Simulation summary

cubic perovskite NaTaO3 / r2SCAN / bulk modulus 213 GPa
Ga1 Nb1 O4 [C2/m], +4.5% equibiaxial strain in (010), other strain components zero / r2SCAN / lowest optical phonon at the zone centre (negative if imaginary) 111.4 cm⁻¹
O7 Pd2 Tl2 [Fd-3m] / r²SCAN shifted to the HSE06 gap / refractive index at long wavelengths 2.86 / electronic permittivity 8.17 / refractive index at 589 nm 3.13 / onset of direct absorption at 1 per μm 3.06 eV / calculated onset above band gap 0.51 eV / onset of direct absorption at 10 per μm 3.23 eV
Ba4Nb2O9 [P63/m] / MN15-L / calculated smallest direct gap 3.855 eV